DFT results

[r2SCAN+rVV10] MgCu2 (Fd-3m): current spin polarisation (positive for majority spin) = 0.00 %, rms Fermi velocity = 9.35 10⁵ m/s, lowest plasma frequency ωp along any direction = 7.86 eV, resistivity–mean free path product = 7.9 10⁻¹⁶ Ω m², resistivity–mean free path product along the most favorable axis = 7.9 10⁻¹⁶ Ω m², product of bulk resistivity and mean free path along the least favourable axis = 7.9 10⁻¹⁶ Ω m²
[DFT-r2SCAN] CaZnSiH (P4/nmm): current spin polarisation (positive for majority spin) = 0.00 %, lowest plasma frequency ωp along any direction = 3.20 eV, largest principal value of the plasma frequency tensor = 5.37 eV, resistivity–mean free path product = 15.9 10⁻¹⁶ Ω m², resistivity–mean free path product along the most favorable axis = 12.5 10⁻¹⁶ Ω m², product of bulk resistivity and mean free path along the least favourable axis = 34.5 10⁻¹⁶ Ω m²
[r2SCAN+rVV10] Dy3ScAlS7 (#173): current spin polarisation (positive for majority spin) = 0.00 %, rms Fermi velocity = 1.80 10⁵ m/s, lowest plasma frequency ωp along any direction = 0.63 eV, resistivity–mean free path product = 64.4 10⁻¹⁶ Ω m², resistivity–mean free path product along the most favorable axis = 30.1 10⁻¹⁶ Ω m², product of bulk resistivity and mean free path along the least favourable axis = 150.4 10⁻¹⁶ Ω m²
[DFT-r2SCAN] Ti2NbPd (Fm-3m): current spin polarisation (positive for majority spin) = 3 %, lowest plasma frequency ωp along any direction = 4.41 eV, largest principal value of the plasma frequency tensor = 4.41 eV, resistivity–mean free path product = 9.7 10⁻¹⁶ Ω m², resistivity–mean free path product along the most favorable axis = 9.7 10⁻¹⁶ Ω m², product of bulk resistivity and mean free path along the least favourable axis = 9.7 10⁻¹⁶ Ω m²
[DFT-PBEsol] Dy3MgThS7 (#8): current spin polarisation (positive for majority spin) = 0.00 %, maximum-to-median ratio of the three principal plasma frequencies = 1.8
[r2SCAN+rVV10] Bi3Se2S2 (#12): current spin polarisation (positive for majority spin) = 0.00 %, rms Fermi velocity = 5.22 10⁵ m/s, lowest plasma frequency ωp along any direction = 1.43 eV, resistivity–mean free path product = 31.3 10⁻¹⁶ Ω m², resistivity–mean free path product along the most favorable axis = 16.0 10⁻¹⁶ Ω m², product of bulk resistivity and mean free path along the least favourable axis = 100.8 10⁻¹⁶ Ω m²
[DFT-r2SCAN] ScNi2Si2 (#139): current spin polarisation (positive for majority spin) = 0.00 %, lowest plasma frequency ωp along any direction = 4.45 eV, largest principal value of the plasma frequency tensor = 6.26 eV, resistivity–mean free path product = 9.1 10⁻¹⁶ Ω m², resistivity–mean free path product along the most favorable axis = 6.6 10⁻¹⁶ Ω m², product of bulk resistivity and mean free path along the least favourable axis = 11.4 10⁻¹⁶ Ω m²
[DFT-r2SCAN] Mn3Co4Si (#166): current spin polarisation (positive for majority spin) = 100 %, lowest plasma frequency ωp along any direction = 2.37 eV, largest principal value of the plasma frequency tensor = 2.87 eV, resistivity–mean free path product = 19.4 10⁻¹⁶ Ω m², resistivity–mean free path product along the most favorable axis = 17.9 10⁻¹⁶ Ω m², product of bulk resistivity and mean free path along the least favourable axis = 23.4 10⁻¹⁶ Ω m²
[DFT-r2SCAN] Ir4Zn3Si (#139): current spin polarisation (positive for majority spin) = 0.00 %, lowest plasma frequency ωp along any direction = 6.32 eV, largest principal value of the plasma frequency tensor = 6.72 eV, resistivity–mean free path product = 11.4 10⁻¹⁶ Ω m², resistivity–mean free path product along the most favorable axis = 11.0 10⁻¹⁶ Ω m², product of bulk resistivity and mean free path along the least favourable axis = 12.2 10⁻¹⁶ Ω m²
[DFT-r2SCAN] LaIr2Al9 (#141): current spin polarisation (positive for majority spin) = 0.00 %, lowest plasma frequency ωp along any direction = 1.84 eV, largest principal value of the plasma frequency tensor = 3.32 eV, resistivity–mean free path product = 28.9 10⁻¹⁶ Ω m², resistivity–mean free path product along the most favorable axis = 16.8 10⁻¹⁶ Ω m², product of bulk resistivity and mean free path along the least favourable axis = 45.3 10⁻¹⁶ Ω m²
[DFT-r2SCAN] Ta4ReRu (Cmmm): current spin polarisation (positive for majority spin) = 0.00 %, lowest plasma frequency ωp along any direction = 4.22 eV, largest principal value of the plasma frequency tensor = 5.39 eV, resistivity–mean free path product = 15.7 10⁻¹⁶ Ω m², resistivity–mean free path product along the most favorable axis = 12.6 10⁻¹⁶ Ω m², product of bulk resistivity and mean free path along the least favourable axis = 22.3 10⁻¹⁶ Ω m²